| formula | symmetry | case | functional | (+/-) charge transition level above the VBM [eV] | (+/-) charge transition level below the CBM [eV] |
|---|---|---|---|---|---|
| orthorhombic Sb2Se3 | Pnma | hydrogen in an interstitial position | r2SCAN+rVV10 with HSE06 band edges | 0.92 | 0.48 |